Simulation summary

Q: What does DFT-HSE06 give for KH (P6$_{3}$/mmc, no. 194)?
A: The highest vibration at Γ, without the longitudinal shift, in HSE06 is 824 cm⁻¹, the strength of the strongest infrared line in HSE06 is 1849 km/mol per formula unit, the strength per volume of all the infrared lines in HSE06 is 62.15 km/mol per Å³, the share of the strongest infrared line in the strength of all, in HSE06 is 66 % and the frequency of the strongest infrared line in HSE06 is 457 cm⁻¹.